Simulation summary

rVV10 run on A15 Nb3Al (Pm-3n) finished: atomic volume = 17.8 Å^3/atom
HSEsol run on LaCu16Ga8Al7Te32 (P1), no spin finished: atomic volume = 27.0 Å^3/atom
r²SCAN run on Y2CuAl (Amm2) finished: atomic volume = 23.4 Å^3/atom
r²SCAN run on Mn2Rh (I4/mmm) finished: atomic volume = 14.1 Å^3/atom